First-principles data

When SnSb2 in P4/mmm is calculated with G0W0 from r2SCAN, the G0W0 electron lifetime at 2 eV is 14.5 fs, the G0W0 electron inelastic mean free path at 2 eV is 22.8 nm, the G0W0 electron inelastic mean free path at 5 eV is 4.1 nm, the τh at 2 eV (G₀W₀) is 8.9 fs and the inelastic mean free path (IMFP) of 2 eV holes from G₀W₀ is 11.0 nm.
We ran G0W0 from r2SCAN on Mg2SnN in Pbcm (start: r²SCAN) and found that its G0W0 electron lifetime at 2 eV is 8.6 fs, its G0W0 electron inelastic mean free path at 2 eV is 10.4 nm, its τh at 2 eV (G₀W₀) is 5.1 fs, its inelastic mean free path (IMFP) of 2 eV holes from G₀W₀ is 2.1 nm and its G0W0 electron inelastic mean free path at 5 eV is 2.1 nm.
We ran G0W0 from r2SCAN on Li3InGe in R3m and found that its G0W0 electron lifetime at 2 eV is 6.7 fs, its G0W0 electron inelastic mean free path at 2 eV is 5.8 nm, its G0W0 electron inelastic mean free path at 5 eV is 1.5 nm, its τh at 2 eV (G₀W₀) is 8.9 fs and its inelastic mean free path (IMFP) of 2 eV holes from G₀W₀ is 6.3 nm.